| Compound | Symmetry | Theory | Result |
|---|---|---|---|
| La2O3 | Pnma | DFT (PBEsol) | cell volume V 307.8 Å³; number of atoms in the cell 20 |
| SiSe2 | Ibam | hybrid DFT (HSE06) | cell volume V 426.6 Å³; number of formula units Z 4; volume per atom 35.55 Å³ |
| tetragonal YFeGe (yttrium iron germanide) | No. 139 | DFT (PBEsol) | cell volume V (Z = 4) 213.7 Å³ |
| D022 vanadium trialuminide | No. 139 | DFT (r2SCAN) | cell volume V (8 atoms) 115.5 Å³ |
| hexagonal TiVAlN (titanium vanadium aluminum nitride) | No. 187 | hybrid DFT (HSE06) | cell volume V 96.51 Å³; number of atoms in the cell 8 |
| monoclinic Sb2Ge2O7 | No. 12 | SG4 | cell volume V 293.2 Å³; number of formula units Z 2; volume per atom 13.33 Å³ |
| triclinic ZrHfBa2Si2O10 | No. 2 | vdW-DF | cell volume V 231.7 Å³; number of formula units Z 1 |
| cubic manganese disilicide (MnSi2) | No. 225 | DFT (PBE) | cell volume V (12 atoms) 168.0 Å³ |
| tetragonal La2SbO | No. 129 | DFT (r2SCAN) | cell volume V 207.9 Å³; number of formula units Z 2; volume per atom 25.99 Å³ |
| trigonal PbGe (lead germanide) | No. 156 | DFT (PBEsol) | cell volume V 252.0 Å³; number of formula units Z 4; volume per atom 31.50 Å³ |
| BiSb3S6 | Cm | PBE+D3(BJ) | cell volume V (20 atoms) 483.4 Å³ |
| monoclinic MoGaCd7Ag16Si7Te8Se24 | No. 8 | r2SCAN+rVV10 | cell volume V 3369 Å³; number of formula units Z 2; volume per atom 26.32 Å³ |
| trigonal GaAlAs2 (gallium aluminum arsenide) | No. 156 | DFT (PBE) | cell volume V 189.2 Å³; number of atoms in the cell 8 |
| hexagonal Y-Co-Al-Sn compound Y3CoAl3Sn2 | No. 189 | DFT (r2SCAN) | cell volume V 192.5 Å³; number of atoms in the cell 9; volume per atom 21.39 Å³ |
| monoclinic Ta-Ir-Ni compound TaIr6Ni2 | No. 12 | DFT (r2SCAN) | cell volume V (Z = 2) 249.8 Å³ |
| tetragonal Ti-Cr-Al compound TiCr2Al5 | No. 139 | DFT (r2SCAN) | cell volume V (Z = 2) 240.8 Å³ |